DFT results

According to DFT-PBE, rock-salt SrSe has a unit-cell volume (Z = 4) of 249.4 Å³.
At the MS1 level, the Ta-Tc-Ir-Al compound TaTcIrAl (space group F-43m) shows a unit-cell volume (Z = 4) of 235.7 Å³.
At the DFT-PBEsol level, Sc3GeN2 (space group P63/mmc) shows a unit-cell volume (12 atoms) of 164.7 Å³.
According to DFT-PBE, the Mo-Co-Al compound Mo6CoAl (space group Pm-3) has a unit-cell volume of 119.6 Å³, a number of atoms in the cell of 8 and a volume per atom of 14.94 Å³.